Computed values

## Mo2ReC2 [I4/mmm]
DFT-PBE results
conventional cell volume (Z = 2): 113.4 Å³